| formula | space group | system | method | result |
|---|---|---|---|---|
| FeB-type HfSi | Pnma | (210) surface | BEEF-vdW, on RPBE's structures | H adsorption energy (BEEF-vdW) -0.07 eV |
| SrRh | #141 | (001) slab, slab: large | BEEF-vdW, on RPBE's structures | H adsorption energy (BEEF-vdW) -0.46 eV; BEEF-vdW adsorption energy of CH3 0.48 eV; hydrogen adsorption energy minus CH3 adsorption energy calculated with the BEEF-vdW functional -0.94 eV |
| C54 niobium disilicide | - | (311) slab, slab: large | BEEF-vdW, on RPBE's structures | H adsorption energy (BEEF-vdW) -0.04 eV |